| Crystal | Symmetry | Case | Method | Result |
|---|---|---|---|---|
| Ti2Rb2Se5 | C2/c | - | r2SCAN+rVV10 | hull distance 31 meV per atom; cohesive energy 4.16 eV/atom; ρ 4.30 g/cm3 |
| ZnRh3Y2Si4 | P-4m2 | - | DFT-r2SCAN | width of the energy range where the principal components of Re ε differ in sign 0.00 eV; absorptive part ε2 of the interband dielectric function averaged from 800 to 2500 nm 37 |
| ferroelectric Nb2Bi2SrO9 | - | calculated at 300 K | DFT-r2SCAN | phonon frequency at which cumulative κ_lat reaches 50% of the total 118 cm-1; phonon frequency at which cumulative κ_lat reaches 90% of the total 498 cm-1 |
| Mo2Rh3Co3 | Amm2 | - | PET-OMat-S (machine-learned potential) | ΔEf -0.13 eV/atom |
| AlAuSc2C | P4/mmm | - | DFT-r2SCAN | absorptive part ε2 of the interband dielectric function averaged from 800 to 2500 nm 27 |
| HfMg2GeO6 | R3 | +3.6% axial strain in the [0001] direction | HSE06+BSE | refractive index at λ = 589 nm from the Bethe–Salpeter equation 2.006 |
| C15b Ni4MgCa | - | - | DFT-HSE06 | lowest zone-centre optic mode frequency (negative when imaginary) 147.1 cm-1 |
| W3NbTa | I4mm | - | DFT (LDA) | DOS within ~0.2 eV of EF 0.482 states/eV per atom |
| GaAu2AgSr | I-4m2 | - | DFT-r2SCAN | Ag 4d PDOS per atom integrated over occupied states 9.8; Ag 4d-band center vs. EF (occupied states) -4.78 eV; Au 5d PDOS per atom integrated over occupied states 9.7; Au 5d-band center vs. EF (occupied states) -4.71 eV; Ga 4s PDOS per atom integrated over occupied states 1.6; Ga 4s-band center vs. EF (occupied states) -5.95 eV |
| CuLuSrS3 | Cmcm | V_Cu | r2SCAN with HSE06 band edges | (0/1-) CTL above the VBM 0.05 eV; (0/1-) CTL below the CBM 2.22 eV |
| ThPbI6 | P-31c | - | r2SCAN+rVV10 | Pb 6s PDOS per atom integrated over occupied states 2.0; centroid of the occupied Pb 6s PDOS (E_VBM = 0) -7.00 eV; Pb 6p PDOS per atom integrated over occupied states 1.6; Th 6d PDOS per atom integrated over occupied states 2.3; Th 5f PDOS per atom integrated over occupied states 0.6; centroid of the occupied Th 5f PDOS (E_VBM = 0) -0.99 eV |
| Pd2La | P6/mmm | - | DFT-r2SCAN | ε2 at 3 eV excluding the intraband (Drude) term 15; ε2 at 5 eV excluding the intraband (Drude) term 6.5 |
| CuS2F | C222_1 | - | HSE06 + SOC | S (undoped, 300 K) -2 uV/K; S (undoped, 600 K) -3 uV/K; S (undoped, 900 K) -6 uV/K |
| Au3Zr2 | P4/nmm | - | DFT-r2SCAN | average Bader charge of Zr 1.47 e; average Bader charge of Au -0.95 e |
| Cd4Ta3SbO14 | R-3m | - | DFT-r2SCAN | volume 12.7 A^3/atom |
| Te2As2S | R-3m | - | PET-MAD-S 1.6+D3(BJ) (machine-learned potential) | isotropic shear modulus μ (Hill approximation) 19.51 GPa; Young's modulus (Voigt–Reuss–Hill average) 48.56 GPa; C11 82.55 GPa; C12 23.76 GPa; C13 15.53 GPa; C33 35.90 GPa |
| Ta3Bi2S6 | P6_3/mcm | - | DFT-r2SCAN | principal component of the electric field gradient at the bismuth site 82.1 ×10²¹ V/m²; quadrupole asymmetry parameter for bismuth 0.00; modulus of the bismuth nuclear quadrupole coupling e²Qq/h 838 MHz; maximum bismuth nuclear quadrupole resonance (NQR) frequency 140 MHz; principal component of the electric field gradient at the tantalum site -10.8 ×10²¹ V/m²; quadrupole asymmetry parameter for tantalum 0.29 |
| Mn2TiO6 | P42/mnm | - | r2SCAN+U | ρ 4.85 g/cm3 |
| Ag2Y2TeSe3 | Cm | - | r2SCAN + SOC | valence-band spin splitting 0.00 meV; valence-band spin-splitting coefficient α 0.11 eV Å; spin splitting ΔCB 0.00 meV; conduction-band spin-splitting coefficient α 0.06 eV Å |
| Ga2AgY | Cmcm | - | DFT-r2SCAN | L* value 80; redness (a*) -3; yellowness (b*) 4; chroma (C*ab) 5 |
| Ni3PtSi2 | P-6m2 | 1.5 GPa | HSE12 | calculated band gap 0.00 eV |
| Ba2Y3S6 | C2/m | - | a learned potential, on slabs that it relaxed and DFT didn't | mean surface energy γ of the equilibrium morphology (slabs relaxed by ML force field, not by DFT) 0.64 J/m^2; Wulff area fraction of the main facet family from slabs relaxed with a machine-learning potential but not with DFT 60 %; equilibrium morphology flatness from MLFF-optimised slabs without DFT re-optimisation 1.038; equilibrium crystal shape (ECS) elongation from MLFF-relaxed slabs without DFT relaxation 1; Wulff shape sphericity (MLIP-relaxed slabs, no DFT relaxation) 0.84 |
| Fe2ZrSi2 | I4/mmm | - | DFT-r2SCAN | MFA critical temperature Tc 2110 K; TCW 1880 K; total magnon bandwidth W_mag 865 meV |
| BaTe3 | P-421m | - | r2SCAN+rVV10 | average Bader charge of Ba 1.40 e; average Bader charge of Te -0.47 e |